When CaNi2O5 (space group Pmmn) is calculated with DFT-PBEsol (remark: doubtful), the unit cell volume is 202.7 Å³ and the number of formula units Z is 2.